CsFeTe$_2$ in I$\bar{4}$m2 / r2SCAN meta-GGA / volume of the conventional unit cell 288.6 Å³ / number of formula units Z 2 / volume per atom 36.08 Å³
SrAuIn$_5$ in P4/mmm / r2SCAN meta-GGA / cell volume (7 atoms) 182.3 Å³
TaSbO$_5$ in Pm / DFT (PBEsol) / unit cell volume 96.61 Å³ / number of atoms in the cell 7
MoV$_4$ in I4/m / DFT (PBEsol) / unit cell volume (Z = 2) 133.9 Å³
L12 TaIr$_3$ / DFT-LDA / volume of the conventional unit cell (4 atoms) 57.59 Å³
KNaO in F-43m / DFT (PBE) / unit cell volume 227.6 Å³ / number of atoms in the cell 12
InTaF$_6$ in Ia$\bar{3}$ / r2SCAN meta-GGA / cell volume 1129 Å³ / number of atoms in the cell 64 / volume per atom 17.64 Å³
Y$_2$HfGeO$_7$ in Cm / SevenNet-0 (machine-learned potential) / conventional cell volume 340.9 Å³ / number of formula units Z 2 / volume per atom 15.50 Å³
ZrNb$_2$C$_3$ in Immm / r2SCAN meta-GGA / conventional cell volume 141.5 Å³ / number of atoms in the cell 12 / volume per atom 11.79 Å³
AlGe$_{14}$As in R3m / r2SCAN meta-GGA / unit cell volume (hexagonal axes, 48 atoms) 1105 Å³
MgGaF$_5$ in C2/c / MACE-MPA-0 (machine-learned potential) / cell volume V (Z = 4) 348.6 Å³
BiSeBr in P2$_1$/m / DFT-LDA / cell volume (6 atoms) 179.3 Å³ / volume per atom 29.89 Å³
CuZn$_2$BSe$_4$ in C2 / r2SCAN meta-GGA / cell volume V (Z = 2) 315.7 Å³
InGa$_4$Sb$_5$ in I$\bar{4}$m2 / r2SCAN meta-GGA / unit-cell volume (20 atoms) 601.2 Å³ / volume per atom 30.06 Å³
Pt$_6$SnGeSi in P$\bar{6}$ / DFT (PBE) / cell volume V 146.2 Å³ / number of formula units Z 1
YNiAl$_4$Sn$_2$ in R$\bar{3}$m / HSE06 hybrid DFT / unit cell volume (hexagonal axes) 502.1 Å³ / number of atoms in the cell 24 / volume per atom 20.92 Å³